GFN1-xTB (tight binding) predicts that rocksalt indium arsenide has a cell volume V of 155.8 Å³ and a number of formula units Z of 4.
r²SCAN predicts that AlSe in Fm-3m has a cell volume V (8 atoms) of 160.9 Å³ and a volume per atom of 20.11 Å³.
PBE+D3(BJ) gives tolbachite (copper(II) chloride) in C2/m a cell volume V of 128.4 Å³, a number of formula units Z of 2 and a volume per atom of 21.40 Å³.
r²SCAN predicts that GaAlSb2 in R3m has a cell volume V (hexagonal axes) of 350.6 Å³ and a number of formula units Z of 3.
MACE-MPA-0 (machine-learned potential) predicts that CoPtBa2Sb2 in P-6m2 has a cell volume V of 178.6 Å³ and a number of formula units Z of 1.
revPBE gives NiP2 (nickel diphosphide) in Pnnm a cell volume V of 85.63 Å³, a number of formula units Z of 2 and a volume per atom of 14.27 Å³.
r²SCAN predicts that Sn2SrO3 in Pnma has a cell volume V (24 atoms) of 449.0 Å³.
LDA+SOC predicts that Zn2IrGe in P6_3/mmc has a cell volume V of 118.6 Å³ and a number of formula units Z of 2.
MS-B86bl predicts that AuCuSb in F-43m has a cell volume V (Z = 4) of 242.0 Å³.
r²SCAN predicts that Ga3ZnFe2Ge2 in P2_1/c has a cell volume V of 246.4 Å³ and a number of formula units Z of 2.
r²SCAN gives NiZnGa in P42/mmc a cell volume V (6 atoms) of 88.44 Å³ and a volume per atom of 14.74 Å³.
PBEsol predicts that Cs2PtH2 in I4/mmm has a cell volume V (10 atoms) of 249.2 Å³ and a volume per atom of 24.92 Å³.